Computed values

| compound | space group | case | functional | remark | result |
|---|---|---|---|---|---|
| LaAuSn | P6_3mc, #186 | p-type conduction | r²SCAN with spin–orbit coupling | The undoped crystal's own electrons and holes change the coefficient by 10 μV/K or more up to 10²⁰ per cm³ at 300 K, up to 10²⁰ at 600 K and up to 10²⁰ at 900 K, and the second set's often at heavier doping and lower temperature too. Those values, of which some even have their sign reversed, hang on the overlap, and on giving electrons and holes the same relaxation time. r2SCAN can close a real gap | peak relaxation-time-normalized power factor at 300 K 4.4 ×10¹⁰ W/(m K² s); peak relaxation-time-normalized power factor at 600 K 14 ×10¹⁰ W/(m K² s); peak relaxation-time-normalized power factor at 900 K 23 ×10¹⁰ W/(m K² s) |
| Rb2Li14Pb3O14 | Immm, #71 | negative charge carriers (e⁻) | HSE06 with spin–orbit coupling | - | peak relaxation-time-normalized power factor at 300 K 3.1 ×10¹⁰ W/(m K² s); peak relaxation-time-normalized power factor at 600 K 8.4 ×10¹⁰ W/(m K² s); peak relaxation-time-normalized power factor at 900 K 14 ×10¹⁰ W/(m K² s) |
| NiRhP | P4/nmm, #129 | negative charge carriers (e⁻) | r²SCAN with spin–orbit coupling | The undoped crystal's own electrons and holes change the coefficient by 10 μV/K or more up to 10²¹ per cm³ at 300 K, up to 10²¹ at 600 K and up to 10²¹ at 900 K, and the second set's often at heavier doping and lower temperature too. Those values hang on the overlap, and on giving electrons and holes the same relaxation time. r2SCAN can close a real gap | peak relaxation-time-normalized power factor at 300 K 0.77 ×10¹⁰ W/(m K² s); peak relaxation-time-normalized power factor at 600 K 2.7 ×10¹⁰ W/(m K² s); peak relaxation-time-normalized power factor at 900 K 5.4 ×10¹⁰ W/(m K² s) |
| AgSn2As3 | Cc, #9 | p-type conduction | HSE06 with spin–orbit coupling | - | (S²σ/τ)_max at T = 600 K subject to abs(S) ≥ 100 μV/K 14 ×10¹⁰ W/(m K² s) |
| SrLaAuS3 | Cmcm | electrons | HSE06 with spin–orbit coupling | - | peak relaxation-time-normalized power factor at 300 K 6.3 ×10¹⁰ W/(m K² s); peak relaxation-time-normalized power factor at 600 K 18 ×10¹⁰ W/(m K² s); peak relaxation-time-normalized power factor at 900 K 31 ×10¹⁰ W/(m K² s) |
| Ag2CdGeTe2Se2 | Fmm2, #42 | p-type conduction | r²SCAN with spin–orbit coupling | The undoped crystal's own electrons and holes change the coefficient by 10 μV/K or more up to 10¹⁹ per cm³ at 300 K, up to 10²⁰ at 600 K and up to 10²⁰ at 900 K, and the second set's often at heavier doping and lower temperature too. Those values, of which some even have their sign reversed, hang on the gap, and on giving electrons and holes the same relaxation time. r2SCAN usually makes a gap too narrow. HSE06 gives these bands a gap of 0.41 eV | peak relaxation-time-normalized power factor at 300 K 16 ×10¹⁰ W/(m K² s); peak relaxation-time-normalized power factor at 600 K 36 ×10¹⁰ W/(m K² s); peak relaxation-time-normalized power factor at 900 K 49 ×10¹⁰ W/(m K² s) |
| C14H16N14Zn | C2/m, #12 | negative charge carriers (e⁻) | HSE06 with spin–orbit coupling | - | peak relaxation-time-normalized power factor at 300 K 5.6 ×10¹⁰ W/(m K² s); peak relaxation-time-normalized power factor at 600 K 10 ×10¹⁰ W/(m K² s); peak relaxation-time-normalized power factor at 900 K 12 ×10¹⁰ W/(m K² s) |
| melilite-type Ba2MgGe2O7 | - | negative charge carriers (e⁻) | r²SCAN with spin–orbit coupling | - | peak relaxation-time-normalized power factor at 300 K 2.7 ×10¹⁰ W/(m K² s); peak relaxation-time-normalized power factor at 600 K 7.4 ×10¹⁰ W/(m K² s); peak relaxation-time-normalized power factor at 900 K 13 ×10¹⁰ W/(m K² s) |
| KLiSi2O5 | P2_1, #4 | p-type conduction | HSE06 with spin–orbit coupling | The holes are so heavy that they may hop rather than move in bands, which the calculation assumes | peak relaxation-time-normalized power factor at 300 K 7.8 ×10¹⁰ W/(m K² s); peak relaxation-time-normalized power factor at 600 K 7.6 ×10¹⁰ W/(m K² s); peak relaxation-time-normalized power factor at 900 K 7.3 ×10¹⁰ W/(m K² s) |
| La2ZnO4 | Pnma, #62 | negative charge carriers (e⁻) | HSE06 with spin–orbit coupling | - | peak relaxation-time-normalized power factor at 300 K 3.0 ×10¹⁰ W/(m K² s); peak relaxation-time-normalized power factor at 900 K 13 ×10¹⁰ W/(m K² s) |
| olivine-type Mg2GeS4 | - | negative charge carriers (e⁻) | HSE06 with spin–orbit coupling | - | peak relaxation-time-normalized power factor at 300 K 7.5 ×10¹⁰ W/(m K² s); peak relaxation-time-normalized power factor at 600 K 19 ×10¹⁰ W/(m K² s); peak relaxation-time-normalized power factor at 900 K 28 ×10¹⁰ W/(m K² s) |
| aluminium niobate | C2/m, #12 | p-type conduction | r²SCAN with spin–orbit coupling | The holes are so heavy that they may hop rather than move in bands, which the calculation assumes | peak relaxation-time-normalized power factor at 300 K 5.2 ×10¹⁰ W/(m K² s); peak relaxation-time-normalized power factor at 600 K 5.2 ×10¹⁰ W/(m K² s); peak relaxation-time-normalized power factor at 900 K 4.7 ×10¹⁰ W/(m K² s) |
| rock-salt YP | Fm-3m | holes | r²SCAN with spin–orbit coupling | The undoped crystal's own electrons and holes change the coefficient by 10 μV/K or more up to 10²⁰ per cm³ at 300 K, up to 10²⁰ at 600 K and up to 10²¹ at 900 K, and the second set's often at heavier doping and lower temperature too. Those values, of which some even have their sign reversed, hang on the overlap, and on giving electrons and holes the same relaxation time. r2SCAN can close a real gap. HSE06 gives these bands no gap | peak relaxation-time-normalized power factor at 300 K 2.6 ×10¹⁰ W/(m K² s); peak relaxation-time-normalized power factor at 600 K 8.0 ×10¹⁰ W/(m K² s); peak relaxation-time-normalized power factor at 900 K 14 ×10¹⁰ W/(m K² s) |
| orthorhombic zinc monoantimonide | Pbca, #61 | p-type conduction | HSE06 with spin–orbit coupling | - | peak relaxation-time-normalized power factor at 300 K 4.3 ×10¹⁰ W/(m K² s); peak relaxation-time-normalized power factor at 600 K 11 ×10¹⁰ W/(m K² s); peak relaxation-time-normalized power factor at 900 K 20 ×10¹⁰ W/(m K² s) |
| Mg2TeO5 | C2/c, #15 | p-type conduction | HSE06 with spin–orbit coupling | - | peak relaxation-time-normalized power factor at 300 K 12 ×10¹⁰ W/(m K² s); peak relaxation-time-normalized power factor at 600 K 20 ×10¹⁰ W/(m K² s); peak relaxation-time-normalized power factor at 900 K 23 ×10¹⁰ W/(m K² s) |
| AgGa(SeO4)2 | C2/m, #12 | negative charge carriers (e⁻) | r²SCAN with spin–orbit coupling | - | peak relaxation-time-normalized power factor at 300 K 2.7 ×10¹⁰ W/(m K² s); peak relaxation-time-normalized power factor at 600 K 7.6 ×10¹⁰ W/(m K² s); peak relaxation-time-normalized power factor at 900 K 14 ×10¹⁰ W/(m K² s) |
| La3SiN4F | Pnma | electrons | r²SCAN with spin–orbit coupling | - | peak relaxation-time-normalized power factor at 300 K 5.1 ×10¹⁰ W/(m K² s); peak relaxation-time-normalized power factor at 600 K 13 ×10¹⁰ W/(m K² s); peak relaxation-time-normalized power factor at 900 K 19 ×10¹⁰ W/(m K² s) |
| 15R-zinc(II) sulfide | - | negative charge carriers (e⁻) | r²SCAN with spin–orbit coupling | - | peak relaxation-time-normalized power factor at 300 K 1.8 ×10¹⁰ W/(m K² s); peak relaxation-time-normalized power factor at 600 K 5.0 ×10¹⁰ W/(m K² s); peak relaxation-time-normalized power factor at 900 K 8.8 ×10¹⁰ W/(m K² s) |
| C8H6CdClN3O3S | P2_1, #4 | p-type conduction | r²SCAN with spin–orbit coupling | - | peak relaxation-time-normalized power factor at 300 K 5.6 ×10¹⁰ W/(m K² s); peak relaxation-time-normalized power factor at 600 K 5.9 ×10¹⁰ W/(m K² s); peak relaxation-time-normalized power factor at 900 K 5.5 ×10¹⁰ W/(m K² s) |
| La3Cu3Sb4 | I-43d | electrons | HSE06 with spin–orbit coupling | - | peak relaxation-time-normalized power factor at 300 K 3.8 ×10¹⁰ W/(m K² s); peak relaxation-time-normalized power factor at 600 K 10 ×10¹⁰ W/(m K² s); peak relaxation-time-normalized power factor at 900 K 18 ×10¹⁰ W/(m K² s) |
| Cu2CdSnSe3S | Cm, #8 | negative charge carriers (e⁻) | HSE06 with spin–orbit coupling | - | (S²σ/τ)_max at T = 900 K subject to abs(S) ≥ 100 μV/K 6.4 ×10¹⁰ W/(m K² s) |
| SrAl2Ge2O8 | P-3, #147 | negative charge carriers (e⁻) | r²SCAN with spin–orbit coupling | - | peak relaxation-time-normalized power factor at 300 K 2.8 ×10¹⁰ W/(m K² s); peak relaxation-time-normalized power factor at 600 K 7.7 ×10¹⁰ W/(m K² s); peak relaxation-time-normalized power factor at 900 K 14 ×10¹⁰ W/(m K² s) |
| CaMgGe | P-62m | electrons | r²SCAN with spin–orbit coupling | The undoped crystal's own electrons and holes change the coefficient by 10 μV/K or more up to 10¹⁸ per cm³ at 300 K, up to 10¹⁹ at 600 K and up to 10¹⁹ at 900 K, and the second set's often at heavier doping and lower temperature too. Those values hang on the gap, and on giving electrons and holes the same relaxation time. r2SCAN usually makes a gap too narrow. HSE06 gives these bands a gap of 0.24 eV | (S²σ/τ)_max at T = 300 K subject to abs(S) ≥ 100 μV/K 1.8 ×10¹⁰ W/(m K² s) |
| rubidium bromate | R3m, #160 | negative charge carriers (e⁻) | r²SCAN with spin–orbit coupling | - | (S²σ/τ)_max at T = 300 K subject to abs(S) ≥ 100 μV/K 4.1 ×10¹⁰ W/(m K² s); (S²σ/τ)_max at T = 600 K subject to abs(S) ≥ 100 μV/K 22 ×10¹⁰ W/(m K² s) |
| RbAlSiO4 | Pna21 | electrons | HSE06 with spin–orbit coupling | - | peak relaxation-time-normalized power factor at 300 K 2.8 ×10¹⁰ W/(m K² s); peak relaxation-time-normalized power factor at 600 K 7.9 ×10¹⁰ W/(m K² s); peak relaxation-time-normalized power factor at 900 K 14 ×10¹⁰ W/(m K² s) |
| LiNbO3-type zinc metatitanate | - | negative charge carriers (e⁻) | r²SCAN with spin–orbit coupling | - | peak relaxation-time-normalized power factor at 300 K 43 ×10¹⁰ W/(m K² s); peak relaxation-time-normalized power factor at 600 K 47 ×10¹⁰ W/(m K² s); peak relaxation-time-normalized power factor at 900 K 44 ×10¹⁰ W/(m K² s) |
| Na2YbCdSb2 | Pmc2_1, #26 | negative charge carriers (e⁻) | HSE06 with spin–orbit coupling | - | peak relaxation-time-normalized power factor at 300 K 8.4 ×10¹⁰ W/(m K² s); peak relaxation-time-normalized power factor at 600 K 28 ×10¹⁰ W/(m K² s); peak relaxation-time-normalized power factor at 900 K 52 ×10¹⁰ W/(m K² s) |
| BaAgP | P6_3/mmc, #194 | negative charge carriers (e⁻) | HSE06 with spin–orbit coupling | - | peak relaxation-time-normalized power factor at 300 K 15 ×10¹⁰ W/(m K² s); peak relaxation-time-normalized power factor at 600 K 47 ×10¹⁰ W/(m K² s); peak relaxation-time-normalized power factor at 900 K 82 ×10¹⁰ W/(m K² s) |
| Y3Au3Sb4 | I-43d, #220 | negative charge carriers (e⁻) | HSE06 with spin–orbit coupling | - | (S²σ/τ)_max at T = 300 K subject to abs(S) ≥ 100 μV/K 8.2 ×10¹⁰ W/(m K² s) |
| HfSi2O6 | C2/c, #15 | p-type conduction | HSE06 with spin–orbit coupling | - | peak relaxation-time-normalized power factor at 300 K 12 ×10¹⁰ W/(m K² s); peak relaxation-time-normalized power factor at 600 K 22 ×10¹⁰ W/(m K² s); peak relaxation-time-normalized power factor at 900 K 24 ×10¹⁰ W/(m K² s) |
| SrWON2 | P1, #1 | negative charge carriers (e⁻) | HSE06 with spin–orbit coupling | - | peak relaxation-time-normalized power factor at 300 K 9.9 ×10¹⁰ W/(m K² s); peak relaxation-time-normalized power factor at 600 K 24 ×10¹⁰ W/(m K² s); peak relaxation-time-normalized power factor at 900 K 34 ×10¹⁰ W/(m K² s) |
| yttrium calcium oxoborate | Cm, #8 | negative charge carriers (e⁻) | r²SCAN with spin–orbit coupling | - | peak relaxation-time-normalized power factor at 300 K 3.7 ×10¹⁰ W/(m K² s); peak relaxation-time-normalized power factor at 600 K 11 ×10¹⁰ W/(m K² s); peak relaxation-time-normalized power factor at 900 K 18 ×10¹⁰ W/(m K² s) |